Simulation summary

r2SCAN meta-GGA predicts that S3 Sc2 in C2/c has an elastic constant C44 of 56.1 GPa, an elastic constant C55 of 46.5 GPa, an elastic constant C66 of 37.9 GPa, an elastic constant C15 of -4.2 GPa, an elastic constant C25 of 14.6 GPa and an elastic constant C35 of 1.9 GPa.
r2SCAN+rVV10 predicts that Ba3 Ge1 I2 in Fddd has an elastic constant C44 of 8.3 GPa, an elastic constant C55 of 21.7 GPa and an elastic constant C66 of 8.9 GPa.
r2SCAN meta-GGA predicts that alpha-AgSbS2 in C2/c has an elastic constant C46 of -2.1 GPa.
r2SCAN+rVV10 predicts that Pd2TiTe3 in P21/m has an elastic constant C11 of 43.4 GPa, an elastic constant C12 of 24.7 GPa, an elastic constant C13 of 27.1 GPa, an elastic constant C22 of 62.0 GPa, an elastic constant C23 of 32.2 GPa and an elastic constant C33 of 62.3 GPa.
r2SCAN meta-GGA gives Be1 O3 Rb4 in P-1 an elastic constant C45 of 0.2 GPa, an elastic constant C46 of -0.6 GPa and an elastic constant C56 of 2.3 GPa.
r2SCAN meta-GGA predicts that K1 O7 Sb1 Zn4 in P6_3mc has an elastic constant C11 of 221 GPa, an elastic constant C12 of 118 GPa, an elastic constant C13 of 106 GPa, an elastic constant C33 of 235 GPa and an elastic constant C44 of 46.0 GPa.
r2SCAN meta-GGA predicts that Nb3 Ta2 W2 in C2/m has an elastic constant C11 of 282 GPa, an elastic constant C12 of 199 GPa, an elastic constant C13 of 165 GPa, an elastic constant C22 of 286 GPa, an elastic constant C23 of 176 GPa and an elastic constant C33 of 298 GPa.
r2SCAN+rVV10 predicts that Y2RhBi in P21/m has an elastic constant C11 of 132 GPa, an elastic constant C12 of 59.8 GPa, an elastic constant C13 of 39.3 GPa, an elastic constant C22 of 129 GPa, an elastic constant C23 of 82.2 GPa and an elastic constant C33 of 97.7 GPa.
r2SCAN+U+rVV10 gives C8H16CoO12 in P-1 an elastic constant C45 of 0.5 GPa, an elastic constant C46 of 3.3 GPa and an elastic constant C56 of -2.0 GPa.
r2SCAN meta-GGA gives As1 Co1 Hf1 Zr1 in P2_1/m an elastic constant C44 of 108 GPa, an elastic constant C55 of 78.6 GPa, an elastic constant C66 of 103 GPa, an elastic constant C15 of -15.5 GPa, an elastic constant C25 of 3.1 GPa and an elastic constant C35 of -15.1 GPa.
r2SCAN meta-GGA predicts that Pd1 Rh1 Te3 in Cmc2_1 has an elastic constant C11 of 152 GPa, an elastic constant C12 of 77.8 GPa, an elastic constant C13 of 75.3 GPa, an elastic constant C22 of 147 GPa, an elastic constant C23 of 76.0 GPa and an elastic constant C33 of 136 GPa.
r2SCAN+U predicts that Nb1 O8 V3 in Cm has an elastic constant C44 of 50.6 GPa, an elastic constant C55 of 47.3 GPa, an elastic constant C66 of 39.1 GPa, an elastic constant C15 of -1.3 GPa, an elastic constant C25 of -3.8 GPa and an elastic constant C35 of 5.0 GPa.